Calculated properties

We ran r²SCAN on dipotassium tetrafluoroberyllate in Pnma and found that its potassium phonon band centre is 130 cm^-1, its beryllium phonon band centre is 733 cm^-1 and its fluorine phonon band centre is 271 cm^-1.

We ran r²SCAN on HfLiKF$_{6}$ in P$\bar{3}$1c and found that its potassium phonon band centre is 124 cm^-1, its lithium phonon band centre is 335 cm^-1, its hafnium phonon band centre is 152 cm^-1 and its fluorine phonon band centre is 281 cm^-1.